First-principles data

PBEsol+DMFT gives Fe3AlB4 [Pmmm] an electronic specific heat coefficient of 51.648 mJ/(mol K²). PBEsol+DMFT predicts that full-Heusler InNi2Ti has an electronic specific heat coefficient of 11.144 mJ/(mol K²). PBEsol+DMFT gives CrIr3 [#221] (+1.5% biaxial (110) strain at constant perpendicular cell length) an electronic specific heat coefficient of 19.904 mJ/(mol K²). PBEsol+DMFT gives IrRhSe6Sr [#149] an electronic specific heat coefficient of 8.154 mJ/(mol K²). PBEsol+DMFT predicts that Mo3MnSn2C2 [P3m1] has an electronic specific heat coefficient of 19.440 mJ/(mol K²). PBEsol+DMFT gives Co3HfSc2 [#123] an electronic specific heat coefficient of 22.422 mJ/(mol K²). PBEsol+DMFT gives NiZnGa [P42/mmc] an electronic specific heat coefficient of 2.793 mJ/(mol K²). PBEsol+DMFT predicts that CoCu5 [#65] has an electronic specific heat coefficient of 56.976 mJ/(mol K²). PBEsol+DMFT gives CoFeGaV [#216] (under biaxial strain of +0.8% in the (001) plane) an electronic specific heat coefficient of 27.388 mJ/(mol K²). PBEsol+DMFT predicts that S3SrV [#36] has an electronic specific heat coefficient of 23.000 mJ/(mol K²). PBEsol+DMFT gives the (100) surface of ThCr2Si2-type Fe2Ge2Tb (film thickness 5.9 Å) an electronic specific heat coefficient of 58.35 mJ/(mol K²). PBEsol+DMFT gives CrNSiTi [#160] an electronic specific heat coefficient of 29.608 mJ/(mol K²). PBEsol+DMFT gives Ag2NiO4Pb [#10] (lattice fixed to that of Na2NiPbO4) an electronic specific heat coefficient of 11.776 mJ/(mol K²). PBEsol+DMFT predicts that CoCN2 [P63/mmc] has an electronic specific heat coefficient of 4.584 mJ/(mol K²). PBEsol+DMFT predicts that C2Mn4PtV [#71] has an electronic specific heat coefficient of 27.304 mJ/(mol K²). PBEsol+DMFT predicts that PdSiTe [F-43m] (on the lattice of PdGeTe) has an electronic specific heat coefficient of 0.723 mJ/(mol K²).